Simulation summary

According to r2SCAN with HSE06 band edges, the point defect H_i in Cu2HfSe3 (C2/m) has a zero-phonon line (ZPL) for electron capture at q = 0 of 0.64 eV and a reorganization energy for electron capture by the q = 0 defect of 0.64 eV.
At the r2SCAN+rVV10 with HSE06 band edges level, the point defect Zr_Er in CsErZnSe3 (Cmcm) shows a ZPL position for hole capture by a center of charge 0 of 1.99 eV, a lattice reorganization energy λ (h⁺ capture, initial q = 0) of 0.33 eV, a mean phonon energy Eph for capture of a hole by the 0 charge state of 22 meV, a lower bound on the electron–phonon coupling strength (Huang–Rhys S) for hole capture at defect charge 0 of 14.8, a classical hole capture barrier from the configuration coordinate diagram (initial charge 0) of 2.07 eV and a vertical emission energy for radiative hole capture by the 0 state of 1.65 eV.